Compound & Space group & Theory & Remark & Total spin moment [μB/formula unit] \\
\hline
HfTiFe₄ & F4̄3m, no. 216 & AM05 & doubtful & 5.8 \\
MnBi₂AlO₆ & R3, no. 146 & r²SCAN & another spin order may be lower & 4.0 \\
Al₂GeS & I4̄2d, no. 122 & r2SCANh & - & 0.00 \\
InGa₃O₆ & Cm, no. 8 & r²SCAN & - & 0.00 \\
BaNiP & P63/mmc & r2SCAN+rVV10 & - & 0.00 \\
RaCuSeF & P4/nmm & r2SCAN+rVV10 & - & 0.00 \\
Sr3Rh2Sb2 & Pbcm & r²SCAN & - & 0.00 \\
WV3O8 & C2/m & vdW-DF-C09 & another spin order may be lower & 4.93 \\
Sc5GeTe5 & C2/m & vdW-DF3-opt2 & - & 0.00 \\
Pt₄Co₄Al & I4/mmm, no. 139 & LDA & another spin order may be lower & 7.06 \\
BePr₃PS₄ & P4̄3m, no. 215 & GGA-PBEsol & another spin order may be lower & 6.00 \\
Ra₂NiPaO₆ & Fm3̄m, no. 225 & r2SCAN+U & - & 1.0 \\